Crystal & Space group & Method & Result \\
\hline
SiN (silicon mononitride) & Pnnm & vdW-DF2 & volume of the unit cell 103.7 Å³; number of atoms in the cell 8 \\
NaBO$_{2}$ (sodium metaborate) & P2$_{1}$/c & r2SCAN+rVV10 & volume of the unit cell (16 atoms) 161.1 Å³ \\
BaY intermetallic & Pmmn & DFT-r2SCAN & volume of the unit cell 169.9 Å³; number of atoms in the cell 4; volume per atom 42.49 Å³ \\
ScVC$_{2}$ (scandium vanadium carbide) & P6$_{3}$/mmc & DFT-r2SCAN & volume of the unit cell (Z = 2) 84.80 Å³ \\
BiNb$_{2}$O$_{6}$ (bismuth niobium oxide) & Pmc2$_{1}$ & DFT-r2SCAN & volume of the unit cell (Z = 2) 247.3 Å³; volume per atom 13.74 Å³ \\
ScInSe$_{2}$ (scandium indium selenide) & R3m & MACE-MPA-0 (machine-learned potential) & volume of the unit cell (hexagonal axes, Z = 3) 311.9 Å³ \\
Cd$_{5}$HgS$_{6}$ (cadmium mercury sulfide) & Cm & DFT-r2SCAN & volume of the unit cell 613.7 Å³; number of atoms in the cell 24; volume per atom 25.57 Å³ \\
Sr$_{2}$Zn$_{3}$In$_{5}$ intermetallic & P$\bar{4}$m2 & DFT-r2SCAN & volume of the unit cell 250.6 Å³; number of atoms in the cell 10 \\